Simulation summary

[r²SCAN + SOC] α-MgCl2, conduction-band electrons: S at carrier concentration 1e+18 cm⁻³ and T = 300 K = -371 uV/K, S at carrier concentration 1e+19 cm⁻³ and T = 300 K = -184 uV/K, S at carrier concentration 1e+20 cm⁻³ and T = 300 K = -54 uV/K